Calculated properties

Crystal, Symmetry, Method, Remark, Result
AuPSr2, Fm-3m, r2SCAN+rVV10, -, unit cell volume (Z = 4) 416.2 Å³
Ni3Si5Ta, Imm2, GFN1-xTB (tight binding), doubtful: it relaxed to a cell whose proportions differ from the given one's by over 8%, unit cell volume 275.2 Å³; number of formula units Z 2
HfO4Si, I41md, MACE-MPA-0 (machine-learned potential), -, unit-cell volume (Z = 4) 247.2 Å³
Au9Nb2V, P-3m1, PBEsol, -, conventional cell volume 206.5 Å³; number of formula units Z 1; volume per atom 17.21 Å³
N3W2Zr, I4/mmm, PBE, -, conventional cell volume (Z = 2) 129.9 Å³
BCu2LaZn2, P4/mmm, MACE-MPA-0 (machine-learned potential), -, volume of the conventional unit cell 96.81 Å³; number of formula units Z 1
cubic BN, -, LDA, -, volume of the conventional unit cell (Z = 4) 46.06 Å³
AuC8Hf10S3, C2/m, r²SCAN, -, unit cell volume 1301 Å³; number of atoms in the cell 88